DFT results

crystal & symmetry & case & functional & result \\
\hline
Cu$_{3}$AsS$_{3}$Se & I$\bar{4}$2m, tetragonal & statistically disordered mixed crystal & r2SCAN & E$_{form}$ -0.26 eV/atom \\
K$_{3}$TmP$_{2}$O$_{8}$ & P2$_{1}$/m, monoclinic & - & r2SCAN & K-projected mean phonon frequency 146 cm^-1; Tm-projected mean phonon frequency 128 cm^-1; P-projected mean phonon frequency 646 cm^-1; O-projected mean phonon frequency 486 cm^-1 \\
LiKSiP$_{2}$ & C2/m, monoclinic & - & r2SCAN & magnitude of C$_{Q}$(Li) 0.080 MHz; highest ν$_{NQR}$(Li) 0.040 MHz; V$_{zz}$ at the Si nucleus -0.51 ×10²¹ V/m²; asymmetry parameter η of the Si EFG tensor 0.73 \\
Ga$_{3}$InCu & P2$_{1}$/m, monoclinic & (010) face, film 5.8 angstroms in thickness & r2SCAN & ⟨d$_{NN}$⟩ 2.523 angstrom; vertical distance between the film's topmost and bottommost nuclei 4.387 angstrom; shortest interatomic distance 2.410 angstrom \\
BiIn$_{2}$Zn & R3m, rhombohedral & - & r2SCAN+rVV10 & wavelength of the dip in reflectivity 460 nm; reflectivity at the dip wavelength 69 % \\
zinc-blende GaAs & - & complex of a copper dopant on a gallium site and an indium dopant on a gallium site (CuGa–InGa) & r2SCAN & association energy ($\mathrm{Cu_{Ga}}^{0}$ + $\mathrm{In_{Ga}}^{0}$ -> ($\mathrm{Cu_{Ga}}$-$\mathrm{In_{Ga}}$)$^{0}$, > 0 is attractive) 0.03 eV; association energy ($\mathrm{Cu_{Ga}}^{-1}$ + $\mathrm{In_{Ga}}^{0}$ -> ($\mathrm{Cu_{Ga}}$-$\mathrm{In_{Ga}}$)$^{-1}$, > 0 is attractive) 0.05 eV; association energy ($\mathrm{Cu_{Ga}}^{-2}$ + $\mathrm{In_{Ga}}^{0}$ -> ($\mathrm{Cu_{Ga}}$-$\mathrm{In_{Ga}}$)$^{-2}$, > 0 is attractive) 0.01 eV \\
Mg3CdTe4 & P-43m & - & r2SCAN & lowest zone-center optical phonon frequency (negative if imaginary) 46.28 cm^-1; lattice thermal conductivity (κ$_{xx}$ + κ$_{yy}$ + κ$_{zz}$)/3 at room temperature 7.591 W/m-K; mean κ$_{lat}$ of the monoisotopic crystal at room temperature 7.820 W/m-K \\
SnZn$_{8}$Au$_{2}$ & C2/m, monoclinic & - & r2SCAN & average QTAIM atomic volume of Au 22.7 Å³; average QTAIM atomic volume of Zn 14.8 Å³; average QTAIM atomic volume of Sn 24.0 Å³ \\